DFT-PBEsol gives Nb2CrB2 in P4/mbm a magnetic moment per formula unit of 0.00 μB. r2SCAN+rVV10 predicts that TlZr2AsSe2 in R3m has a net moment of 0.00 μB/formula unit. DFT-r2SCAN predicts that Rh2CoSb in I4/mmm has a total spin moment of 2.21 μB/formula unit. DFT-r2SCAN predicts that Li2CdMnF7 in Imma (remark: another spin order may be lower) has a net magnetic moment per formula unit of 4.00 μB.